Calculated properties

1. AlBiSe in P21/m: r2SCAN+D3(BJ) energy of formation -0.50 eV per atom
2. Ba2PuO3 in Cmc21: r²SCAN sizes of spin moments (with spin-orbit coupling, Pu) 4.07 μB
3. C12H8CuN8NiO4 in C2/c: r2SCAN+rVV10 electron density of states mass 12 m_e, effective density of conduction states at 300 K 1e+21 per cm³, distance to the next conduction band of its spin 0.00 eV, distance to the conduction bottom of the other spin 0.88 eV, hole mass 25 m_e, hole density of states mass 8.4 m_e
4. CuAl4As3TeSe in Imm2, temperature: 300: Boltzmann equation in r2SCAN mean lattice thermal conductivity in r2SCAN at 300 K 11.7 W/(m K), lattice thermal conductivity in its worst direction at 300 K by the Boltzmann equation in r2SCAN 5.93 W/(m K), ratio of the best direction's lattice thermal conductivity to the worst's at 300 K by the Boltzmann equation in r2SCAN 2.49, mean width of the phonons, as a share of their frequency, at 300 K by the Boltzmann equation in r2SCAN 0.75 %, share of the lattice thermal conductivity that is tunnelling between modes at 300 K by the Boltzmann equation in r2SCAN 0.74 %
5. CsTlRuCl6 in P312: HSE calculated band gap 1.32 eV
6. ZrPdAgZn in F-43m: r²SCAN electrons per atom (filled shells, Zr 4d) 3.2, band centre from the Fermi level (filled shells, Zr 4d) -2.36 eV, electrons per atom (filled shells, Pd 4d) 9.3, band centre from the Fermi level (filled shells, Pd 4d) -3.39 eV, electrons per atom (filled shells, Ag 4d) 9.7, band centre from the Fermi level (filled shells, Ag 4d) -5.56 eV
7. Ti12CoAl3 in P4/mmm: r²SCAN volume 16.2 Å³ per atom
8. NiBiO4 in I41md: HSE (remark: doubtful: it includes the strain energy of another functional's geometry) energy of formation -0.77 eV per atom
9. Bi2FePdO6 in P21/c: r2SCAN+U energy of formation -1.20 eV per atom
10. LiMgPdSb in F-43m: r²SCAN plasma frequency 2.25 eV, rms Fermi velocity 5.79 ×10⁵ m/s, resistivity times mean free path 62.5 ×10⁻¹⁶ Ω m²
11. La2HAsO in I-4m2: HSE calculated least direct gap 0.47 eV, calculated band gap with spin-orbit coupling 0.35 eV, calculated least direct gap with spin-orbit coupling 0.35 eV
12. BaPt(SO4)2 in C2/m: r2SCAN with spin–orbit coupling valence spin splitting 0.00 meV, valence spin splitting coefficient α 0.00 eV Å, conduction spin splitting 0.00 meV, conduction spin splitting coefficient α 0.00 eV Å
13. C30H28Cu2N6O12 in P-1: r2SCAN+rVV10 Neel temperature 1.6 K, mean field temperature 5.5 K, Curie Weiss temperature -5.8 K, magnon bandwidth 2.5 meV, fastest magnon speed 1.5 km/s, slowest magnon speed 0.44 km/s
14. InSbSe3 in P3m1, sheet, 2 layers: HLE17 (remark: doubtful) surface electron affinity 5.60 eV
15. YLuN2 in P-3m1, at 8 GPa: HSE calculated smallest direct gap 1.451 eV, median energy of the optical transitions 4.956 eV
16. RbTlThCl6 in P-31c: r2SCAN+rVV10 field gradient Vzz (Rb) 2.25 ×10²¹ V/m², field gradient's asymmetry (Rb) 0.00, quadrupole coupling size (Rb) 7.27 MHz, highest NQR line (Rb) 3.63 MHz, field gradient Vzz (Tl) 7.07 ×10²¹ V/m², field gradient's asymmetry (Tl) 0.00
17. BaSeO4 in Pnma, electrons: r2SCAN with spin–orbit coupling Seebeck coefficient at 300 K (doping 1e+18 per cm³) -419 μV/K, Seebeck coefficient at 300 K (doping 1e+19 per cm³) -227 μV/K, Seebeck coefficient at 300 K (doping 1e+20 per cm³) -76 μV/K
18. Mg2AsPS6 in R3: rVV10 bulk modulus 31 GPa
19. ordered CsCdBr2.5Cl0.5 in I4/mmm: r²SCAN energy of formation -1.61 eV per atom
20. CsGaF4 in P4/mmm: r²SCAN highest zone-centre vibration of the computed cell 615.5 cm⁻¹
21. SrBi2Sb in P4/mmm: r2SCAN+rVV10 field gradient Vzz (Sr) 1.42 ×10²¹ V/m², field gradient's asymmetry (Sr) 0.00, quadrupole coupling size (Sr) 10.5 MHz, highest NQR line (Sr) 1.74 MHz, field gradient Vzz (Bi) 50.3 ×10²¹ V/m², field gradient's asymmetry (Bi) 0.12
22. Am2Bi in I4/mmm: r2SCAN+rVV10 unscreened plasma energy of free electrons 2.24 eV, least unscreened plasma energy over polarisations 1.14 eV, lowest plasmon 10.92 eV, sunlight absorbed by an opaque piece 58 %, daylight through a 10 nm film 41 %, width of hyperbolic range 0.00 eV
23. LaRh2O6 in P-31m: r²SCAN elastic constant (C11) 238 GPa, elastic constant (C12) 143 GPa, elastic constant (C13) 112 GPa, elastic constant (C33) 165 GPa, elastic constant (C44) 54.4 GPa, elastic constant (C15) 17.7 GPa
24. KAlSeTe in I212121, +1.2% strain applied along the [010] axis: r²SCAN lowest optical phonon at the zone centre (negative if imaginary) 43.90 cm⁻¹, mean electronic relative permittivity 4.642, long-wavelength refractive index (mean over directions) 2.155
25. InGaAsSb in Pmm2: revTPSS volume 28.7 Å³ per atom
26. Pb2SSeTe2 in C2: GGA-PBEsol (remark: without LO-TO splitting) top optical phonon 265 cm⁻¹
27. ordered BeGe0.5Si0.5P2 in I-4, Al_Be, Wyckoff position 2c at (0, 0.5, 0.25): HSE transition level above valence band (+1/0) 1.53 eV, transition level below conduction band (+1/0) 0.04 eV
28. LaMg6Sn2 in P4/mmm: r²SCAN states at the Fermi level per eV per atom of its element (La 5d) 0.64, states at the Fermi level per eV per atom of its element (La 4f) 0.12, states at the Fermi level per eV per atom of its element (Sn 5s) 0.046, states at the Fermi level per eV per atom of its element (Sn 5p) 0.28
29. KNa2NiO2 in I4/mmm: r²SCAN mean Bader basin volume (K) 20.6 Å³, mean Bader basin volume (Na) 8.8 Å³, mean Bader basin volume (Ni) 23.2 Å³, mean Bader basin volume (O) 17.8 Å³
30. CuUO4 in P21/c, T/K = 600: r²SCAN lattice thermal conductivity (a) 4.6 W/(m K), lattice thermal conductivity (b) 3.7 W/(m K), lattice thermal conductivity (c) 3.5 W/(m K)
31. Y2Ni2Sb in P4/mbm: r²SCAN states at the Fermi level per eV per atom of its element (Y 4d) 0.68, states at the Fermi level per eV per atom of its element (Ni 3d) 0.44, states at the Fermi level per eV per atom of its element (Sb 5s) 0.014, states at the Fermi level per eV per atom of its element (Sb 5p) 0.24
32. Sr2Au4Al3Sn in P-4m2: r²SCAN nearest neighbours (Au–Al) 2.55 Å, nearest neighbours (Au–Sn) 2.75 Å, nearest neighbours (Sr–Au) 3.42 Å